manganese carbodiimide (R-3m) by r²SCAN + SOC => magnetocrystalline anisotropy constant -0.87 MJ/m³, E_MAE -0.25 meV per magnetic atom
BaSrCa2As2O (I4mm), on the lattice of BaSrCa2Sb2O by r2SCAN meta-GGA => lowest Γ-point phonon frequency excluding acoustic modes (imaginary reported as negative) 67.55 cm-1
C10H7N3O (P-1) by r²SCAN+rVV10 => energy above hull (E_hull) 252 meV/atom, cohesive energy per atom 5.31 eV/atom, density 1.52 g/cc
Ti2ZnGa (P4/mmm), biaxial ε_∥ = +3.6%, (001) plane by DFT (PBEsol) => volume 15.3 Å³/atom
dicalcium silicide (Pbcm) by r2SCAN meta-GGA => net magnetic moment μ 0.00 μB/atom
ZrSnSi2O7 (C2) by HSE06 hybrid DFT => theoretical minimum direct band gap 4.22 eV, theoretical energy gap including spin-orbit interaction 4.19 eV, theoretical SOC-corrected minimum direct gap 4.19 eV
defect chalcopyrite ZnAl2Te4(100)/cubic ZnTe(100) interface by r²SCAN+rVV10 => work of separation per unit area 1.30 J/m^2, shortest nearest-neighbour distance across the interface 2.58 Å, interfacial dipole -0.32 eV
Fe2BP3O12 (P6_3/m), neutral vacancy on the iron sublattice (VFe), Fe-rich by r²SCAN+U => change in net magnetic moment 2 μB
Li2AgSn (F-43m), (110) surface by r2SCAN meta-GGA => workfunction 4.09 eV
Ni4Ga3 (R-3) by r2SCAN meta-GGA => volume 11.7 Å³/atom
platinum cobaltate (R-3m) by r²SCAN+U => ΔE_f -1.01 eV/atom
BaLa2H8 (Immm) by HSE06 hybrid DFT => theoretical minimum direct band gap 2.94 eV, theoretical energy gap including spin-orbit interaction 2.34 eV
In(101) on Al2O3(0001) (corundum structure) by r²SCAN+rVV10 with HSE06 band edges => Schottky barrier Φ_n 4.86 eV
CuInI4 (I-4) by r²SCAN+rVV10 => energy above hull (E_hull) 0.0 meV/atom, cohesive energy per atom 2.57 eV/atom, density 5.09 g/cc, E_form (SOC) -0.464 eV/atom
(3-2-12) Mn4Co3 surface (R-3), outermost layer Mn4Co3, subsurface Mn4Co3 by r2SCAN meta-GGA => γ_surf 2.34 J/m^2
Cs3GeS3 (C2/m) by r²SCAN+rVV10 => stiffness matrix element C11 40.6 GPa, stiffness matrix element C12 11.8 GPa, stiffness matrix element C13 15.3 GPa, stiffness matrix element C22 35.0 GPa, stiffness matrix element C23 14.9 GPa, stiffness matrix element C33 39.5 GPa